Simulation summary

formula; space group; method; result
Al4Ga2Ba3; C2/m; r2SCAN; formation energy -0.36 eV per atom
MoFeSbO6; P42nm; r²SCAN+U; "iron electric field gradient (Vzz) 15.5 ×10²¹ V/m²; Fe quadrupolar asymmetry parameter ηQ 0.11; molybdenum electric field gradient (Vzz) -7.15 ×10²¹ V/m²; Mo quadrupolar asymmetry parameter ηQ 0.75; absolute value of the nuclear quadrupole coupling constant of molybdenum 3.80 MHz; highest-frequency Mo NQR line 1.05 MHz"